First-principles data

RhMoO4 (space group I4_1md, tetragonal) by r2SCAN+U -> hole mass (in the ab plane) 1.4 m_e, hole mass (along c) 1.3 m_e
Ge2VI6 (space group C2/m, monoclinic) by r2SCAN+U+rVV10 -> hole mass (at 18° from the normal to the bc plane) 0.91 m_e, hole mass (at 18° from c) 1.5 m_e, hole mass (along b) 2.2 m_e
CaMg2TcN4 (space group Pmn2_1, orthorhombic) by r²SCAN -> hole mass (along c) 3.8 m_e, hole mass (along a) 4.5 m_e, hole mass (along b) 12 m_e
As2Se3 (arsenic selenide) (space group P2_1/m, monoclinic) by r2SCAN+rVV10 -> hole mass (at 23° from the normal to the bc plane) 0.26 m_e, hole mass (along b) 0.80 m_e, hole mass (at 6° from [10−1]) 1.1 m_e